DFT results

BaPb2Tm6S12 (P-6) by r²SCAN → unit cell volume (Z = 1) 513.0 Å³
KAs2F7 (Fmm2) by r2SCAN+rVV10 → unit cell volume (Z = 4) 632.8 Å³
TiPdZn2 (F-43m) by GGA-PBEsol → unit cell volume (16 atoms) 227.8 Å³
Ba2H3NO6 (P-62m) by PBE+D3 → unit cell volume (Z = 1) 160.2 Å³
InGa4AlAs6 (R3) by PET-OMat-S+D3(BJ) (machine-learned potential) → unit cell volume (hexagonal axes) 856.1 Å³, number of atoms in the cell 36
rhombohedral SbI3 by rev-vdW-DF2 → unit cell volume (hexagonal axes, Z = 6) 986.9 Å³
Zr3Ti3GeSi2 (P-62m) by r²SCAN → unit cell volume (9 atoms) 159.9 Å³
MgHg3Se4 (P-43m) by LDA → unit cell volume 218.3 Å³, number of atoms in the cell 8
NbTi2Si2C5 (P3m1) by GGA-PBEsol → unit cell volume 120.6 Å³, number of atoms in the cell 10
MgZn2-type ScOs2 by GGA-PBEsol → unit cell volume (Z = 4) 195.2 Å³
lithium niobite (LiNbO2) by GGA-PBE → unit cell volume 77.64 Å³, number of atoms in the cell 8, volume per atom 9.705 Å³
Ca2Pt3Si5 (Ibam) by r²SCAN → unit cell volume 688.0 Å³, number of formula units Z 4, volume per atom 17.20 Å³